Simulation summary

Calculations on At3FrRb2 in P-3m1 with r²SCAN+rVV10 shifted to the HSE06 gap yield a photon energy at which the direct absorption coefficient reaches 1 μm⁻¹ of 3.88 eV, a calculated absorption onset energy minus bandgap of 0.03 eV, a photon energy at which the direct absorption coefficient reaches 10 μm⁻¹ of 4.80 eV, an absorption coefficient at 589 nm from direct transitions of 0.00 per μm and a limiting efficiency of a 0.5-micrometre-thick solar cell based on the direct absorption spectrum of 0.1 %.
Calculations on perovskite CeLuO3 with r²SCAN+U shifted to the HSE06 gap yield a photon energy at which the direct absorption coefficient reaches 1 μm⁻¹ of 4.13 eV, a calculated absorption onset energy minus bandgap of 0.06 eV, a photon energy at which the direct absorption coefficient reaches 10 μm⁻¹ of 6.65 eV, an absorption coefficient at 589 nm from direct transitions of 0.00 per μm and a limiting efficiency of a 0.5-micrometre-thick solar cell based on the direct absorption spectrum of 0.0 %.
Calculations on CrO6TeYb in P-31c with r²SCAN+U shifted to the HSE06 gap yield a photon energy at which the direct absorption coefficient reaches 1 μm⁻¹ of 3.61 eV, a calculated absorption onset energy minus bandgap of 0.02 eV, a photon energy at which the direct absorption coefficient reaches 10 μm⁻¹ of 3.63 eV, an absorption coefficient at 589 nm from direct transitions of 0.00 per μm and a limiting efficiency of a 0.5-micrometre-thick solar cell based on the direct absorption spectrum of 0.8 %.
With r²SCAN+U shifted to the HSE06 gap, we obtain for F6MnSn in R-3 a photon energy at which the direct absorption coefficient reaches 1 μm⁻¹ of 4.68 eV, a calculated absorption onset energy minus bandgap of 0.60 eV, a photon energy at which the direct absorption coefficient reaches 10 μm⁻¹ of 5.57 eV, an absorption coefficient at 589 nm from direct transitions of 0.00 per μm and a limiting efficiency of a 0.5-micrometre-thick solar cell based on the direct absorption spectrum of 0.0 %.